compound, method, result
trigonal CaMg2Bi2 (0001) with a L21 Co2FeSi (111) overlayer, r2SCAN+rVV10, shortest distance across 2.49 Å
"half-Heusler VFeSb (110) with a cubic TiN (100) overlayer, fit 2", r2SCAN+rVV10, shortest distance across 2.10 Å; interface dipole -1.34 eV
γ′-Cu3Al (100) with a cubic ScB12 (111) overlayer, r2SCAN+rVV10, shortest distance across 2.09 Å
rhombohedral ZnSnF6 (01-12) with an α-Ta (110) overlayer, r2SCAN+rVV10, shortest distance across 2.05 Å; interface dipole -0.81 eV
Fm-3m Ag(110) on R-3m CuFeO2(01-12), r2SCAN+rVV10, shortest distance across 2.28 Å; interface dipole -0.598 eV
chalcopyrite MgGeP2 (101) with a cubic NiAl (110) overlayer, r2SCAN+rVV10, shortest distance across 2.17 Å; interface dipole 0.93 eV
orthorhombic Sr2Nb2O7 (010) with a cubic ScPt3 (110) overlayer, r2SCAN+rVV10, shortest distance across 2.06 Å; interface dipole -0.17 eV
monoclinic Zn3Mo2O9 (10-2) with a cubic V3Sn (100) overlayer, r2SCAN+rVV10, shortest distance across 1.86 Å; interface dipole -0.964 eV
Fd-3m TiW(100) [bcc (100)] on Pm-3m Ca3SnO(100), r2SCAN+rVV10, shortest distance across 1.87 Å; interface dipole 2.07 eV
cubic BeSe (110) with a trigonal SiO2 (10-10) overlayer, r2SCAN+rVV10, shortest distance across 1.49 Å
cubic GaP (100) with a cubic Ni3Ge (100) overlayer, r2SCAN+rVV10, shortest distance across 2.14 Å; interface dipole -0.97 eV
cubic Sc2O3 (110) with a fcc Pt (110) overlayer, r2SCAN+rVV10, shortest distance across 2.10 Å; interface dipole 2.01 eV
cubic Si (111) with a rhombohedral Al6Ge5 (11-20) overlayer, r2SCAN+rVV10, shortest distance across 2.37 Å
P3121 GeO2(10-11) on R-3m KBiS2(11-20), r2SCAN+rVV10, shortest distance across 1.69 Å
tetragonal BaO2 (001) with a rock-salt PaAs (100) overlayer, r2SCAN+rVV10, shortest distance across 1.85 Å; interface dipole -1.05 eV
tetragonal CdAs2 (110) with a SiO2 (100) [I-42d] overlayer, r2SCAN+rVV10, shortest distance across 1.79 Å